Simulation summary

* Ba6CuAg (P-31c): r²SCAN unit cell volume 863.0 Å³, number of formula units Z 2, volume per atom 53.94 Å³